r2SCAN meta-GGA gives LaYPdZn (Amm2, no. 38) a unit cell volume of 198.5 Å³, a number of atoms in the cell of 8 and a volume per atom of 24.81 Å³.